Computed values

formula  space group  functional  result
rhombohedral Hf3Sc3MnN8  R-3m  DFT-r2SCAN  ρλ figure of merit along the worst transport axis 29.6 ×10⁻¹⁶ Ω m²
LaAgTeSe  R-3m  r²SCAN+rVV10  electron density-of-states effective mass 0.75 m_e; effective density of states at the conduction band edge at 300 K 1.6e+19 cm^-3; energy offset of the second conduction band from the first 0.53 eV; effective mass (holes) 1.1 m_e; hole density-of-states effective mass 3.0 m_e; 300 K effective density of valence-band states NV 1.3e+20 cm^-3